{"compound": "Hf3Nb2N6", "space_group": "P4/mmm", "method": "r²SCAN", "heat of formation [eV/atom]": -1.51}
{"compound": "SnGeI4", "space_group": "Pm", "method": "a calculation of effective masses (r2SCAN on HSE06+D3's structure, without spin-orbit coupling)", "smallest principal effective mass of holes [m₀]": 0.30, "hole effective mass in the heaviest direction [m₀]": 1.09, "splitting between the top two valence bands at the VBM [eV]": 0.73, "smallest vertical gap to the next band up among states near the conduction band edge [eV]": 0.37, "smallest energy separation to the next band among states near the valence band maximum [eV]": 0.63, "abs(E_c↑ − E_c↓) [eV]": 0.00}
{"compound": "Li2CoO3", "space_group": "Cmc21", "method": "r2SCAN+U", "highest magnetic moment on any atom [μB]": 2.91, "spontaneous magnetization [T]": 0.00, "ferromagnetic stabilization energy relative to the lowest competing magnetic order [meV per magnetic atom]": -196}
{"compound": "BaIr2As2", "space_group": "I4/mmm", "method": "anisotropic Eliashberg theory in PBEsol", "superconducting transition temperature from anisotropic Eliashberg theory [K]": 2.5}
{"compound": "LaAgAl3", "space_group": "I4mm", "method": "r²SCAN", "electrical resistivity of a square nanowire 8 nm wide at 300 K (r2SCAN) [μΩ-cm]": 46.8, "electron thermal conductivity k_e at T = 300 K [W/mK]": 40}
{"compound": "fluorite-type NbH2", "space_group": "Fm-3m", "method": "r²SCAN", "lowest Γ-point phonon frequency excluding acoustic modes (imaginary reported as negative) [cm-1]": 1058, "dimensionless electron–phonon coupling λ_el-ph": 0.455, "electron mean free path λ (300 K) [nm]": 6.668}
{"compound": "magnesium copper arsenide MgCuAs", "space_group": "P4/nmm", "method": "r2SCAN, harmonic", "ω_upper/ω_lower of the lowest phonon gap (r2SCAN, 1 if none)": 1.05, "max. phonon freq. (r2SCAN) [cm-1]": 292, "minimum optical phonon frequency at q = 0 (r2SCAN, imaginary given as negative) [cm-1]": 74, "Cu phonon band center from r2SCAN [cm-1]": 108, "RMS displacement of Cu along one axis at 298 K (r2SCAN) [Å]": 0.127, "RMS displacement of Cu along one axis at 0 K (r2SCAN) [Å]": 0.0539}
{"compound": "lithium fluoride Li2F", "space_group": "P-3m1", "method": "PBEsol", "resistivity ρ at 300 K [μΩ-cm]": 9.0}
{"compound": "Gd-Ga-Al compound GdGaAl", "space_group": "P63/mmc", "method": "r²SCAN", "volumetric mass density [g/cm³]": 6.49, "energy relative to competing phases [meV/atom]": 24, "atomization energy per atom [eV/atom]": 4.12, "density of states at the Fermi energy [per eV per atom]": 0.39}
{"compound": "cadmium tin sulfide Cd2Sn3S8", "space_group": "R-3m", "method": "r2SCAN+rVV10", "volume [Å³ per atom]": 23.1}
{"compound": "CuB6S2", "space_group": "C2/m", "method": "PBE", "net magnetization [Bohr magnetons per atom]": 0.00}
{"compound": "VMnFeSi", "space_group": "F-43m", "method": "PBE", "volume [Å³ per atom]": 11.1}
{"compound": "potassium radium lead arsenide K4Ra2PbAs4", "space_group": "P63cm", "method": "r2SCAN+rVV10", "volume [Å³ per atom]": 36.5}
{"compound": "ScZn9Sb2", "space_group": "P321", "method": "r2SCAN+rVV10", "heat of formation [eV/atom]": -0.08}
{"compound": "La-Mg-Pd compound LaMgPd", "space_group": "P-62m", "method": "r²SCAN", "minimum over directions of the r2SCAN phonon-limited resistivity ρ at 300 K [μΩ-cm]": 48.49}
{"compound": "bismuth telluride Bi2Te3", "space_group": "R-3m", "system": "ultrathin sheet, 3L", "method": "LDA", "conduction band minimum below the vacuum level [eV]": 4.80, "experimental value": "Bi2Te3 (R-3m): surface electron affinity = 5.2 eV"}
{"compound": "Tl2ThF6", "space_group": "P-62m", "method": "r2SCAN+rVV10", "volume [Å³ per atom]": 17.1}
{"compound": "ScNi", "space_group": "Pm-3m", "system": "at 12 GPa", "method": "LDA", "average DOS within approximately ±0.2 eV of the Fermi level [states/eV per atom]": 0.584, "average Fermi velocity [10⁵ m/s]": 6.494}
{"compound": "CaPtSi", "space_group": "P213", "system": "(520) surface", "method": "r²SCAN", "surface energy σ [J/m²]": 1.30}
{"compound": "CdSiP2", "space_group": "Pca21", "method": "r2SCAN+rVV10", "lowest zone-centre optical mode frequency [cm-1]": 51, "highest phonon frequency at Γ with the non-analytical term correction [cm-1]": 514}
{"compound": "Rb-Au-Pb compound Rb3AuPb4", "space_group": "Imm2", "method": "r2SCAN+rVV10", "volumetric mass density [g/cm³]": 6.57, "energy relative to competing phases [meV/atom]": 27}
{"compound": "TiP2O6", "space_group": "R-3", "method": "r²SCAN", "net magnetization [Bohr magnetons per atom]": 0.00}
{"compound": "TiEuO3Cl", "space_group": "C2/m", "method": "r²SCAN", "volume [Å³ per atom]": 15.4}
{"compound": "MnSbO4H", "space_group": "P21", "method": "r²SCAN", "volumetric mass density [g/cm³]": 5.57, "energy relative to competing phases [meV/atom]": 46, "atomization energy per atom [eV/atom]": 4.35}